Compound, Symmetry, Method, Result
MnNpCl5, C2/c, r²SCAN+U, unit cell volume (28 atoms) 935.5 Å³
CaHgSn, P6_3/mmc, PBEsol, volume of the conventional unit cell (Z = 2) 154.5 Å³
barium disulfide, Immm, PBEsol, conventional cell volume (Z = 2) 174.1 Å³; volume per atom 29.02 Å³
HfNb2Mo3, Cmmm, HSE06, unit-cell volume 203.3 Å³; number of formula units Z 2; volume per atom 16.95 Å³